Mo6RhPt (space group P4/mmm, no. 123) by DFT-r2SCAN -> volume of the unit cell 122.4 Å³, number of atoms in the cell 8, volume per atom 15.30 Å³
Na (space group Im-3m) by optB88-vdW -> volume of the unit cell (2 atoms) 71.28 Å³, volume per atom 35.64 Å³
silver aluminum diselenide (AgAlSe2) (space group P4_2/m, no. 84) by DFT-r2SCAN -> volume of the unit cell 239.2 Å³, number of atoms in the cell 8
iron(II) chloride (FeCl2) (space group R-3m, no. 166) by optB88-vdW -> volume of the unit cell (hexagonal axes) 188.8 Å³, number of atoms in the cell 9
C10H10I4N2Pt (space group C2/m, no. 12) by r2SCAN+D3(BJ) -> volume of the unit cell (54 atoms) 775.7 Å³
SnNi3Ge2 (space group P6/mmm, no. 191) by PET-OMat-S (machine-learned potential) -> volume of the unit cell 91.04 Å³, number of formula units Z 1
Ag2BaSiS4 (space group I-42m, no. 121) by DFT-r2SCAN -> volume of the unit cell (Z = 2) 369.1 Å³
RbHgCl3 (space group C2/m, no. 12) by r2SCAN+rVV10 -> volume of the unit cell (20 atoms) 607.8 Å³
Hf4Pd (space group I4/mmm, no. 139) by PET-OMat-S (machine-learned potential) -> volume of the unit cell 207.1 Å³, number of formula units Z 2
Cd5S3SeTe (space group Imm2) by DFT-r2SCAN -> volume of the unit cell 558.3 Å³, number of atoms in the cell 20
Li2GaAlO4 (space group Pmn2_1, no. 31) by DFT-PBEsol -> volume of the unit cell 165.3 Å³, number of atoms in the cell 16
LaGaAl (space group P-6m2) by DFT (LDA) -> volume of the unit cell 69.54 Å³, number of atoms in the cell 3
Bi3N5 (space group Imm2, no. 44) by PET-OMat-S (machine-learned potential) -> volume of the unit cell (Z = 2) 248.8 Å³
MgAg2 (space group Cmcm, no. 63) by DFT-r2SCAN -> volume of the unit cell (Z = 4) 211.8 Å³
MgCu2TiO4 (space group P-6m2) by PET-OMat-S (machine-learned potential) -> volume of the unit cell (8 atoms) 92.25 Å³
Hf16Ta4TlC16Sb8 (space group P-3m1, no. 164) by r2SCAN+rVV10 -> volume of the unit cell (Z = 1) 768.1 Å³, volume per atom 17.07 Å³